Sc2Ti3Ni4ZnSn5 in Imm2 by r2SCAN => conventional cell volume (Z = 2) 548.4 Å³, volume per atom 18.28 Å³
Nb$_3$Se$_5$Cl$_7$ in P2$_1$/m by HSEsol => conventional cell volume (30 atoms) 792.6 Å³, volume per atom 26.42 Å³
PdCuAl$_2$ in Fm-3m by MACE-MPA-0 (machine-learned potential) => conventional cell volume 220.4 Å³, number of atoms in the cell 16
Be$_2$AlCN in R3m by r2SCAN => conventional cell volume (hexagonal axes, 15 atoms) 124.2 Å³
RbCdInBr6 in P312 by r2SCAN => conventional cell volume (9 atoms) 332.5 Å³
Na$_6$SiTe in Pmmm by PBEsol => conventional cell volume (8 atoms) 297.9 Å³
SmHf$_2$N$_3$ in I4/mmm by r2SCAN => conventional cell volume 155.5 Å³, number of atoms in the cell 12, volume per atom 12.96 Å³
LiAuF$_2$ in R-3m by PBEsol => conventional cell volume (hexagonal axes) 140.5 Å³, number of atoms in the cell 12
Mn$_2$CoAgSb$_2$ in R3m by PET-OMat-S (machine-learned potential) => conventional cell volume (hexagonal axes) 346.4 Å³, number of atoms in the cell 18
CuTeSeBr in P212121 by r2SCAN+rVV10 => conventional cell volume (Z = 4) 445.9 Å³
WOS in Cmmm by PET-MAD-S 1.6 (machine-learned potential) => conventional cell volume (Z = 4) 172.6 Å³
WTaN$_2$ in P3m1 by PET-OMat-S (machine-learned potential) => conventional cell volume 50.25 Å³, number of atoms in the cell 4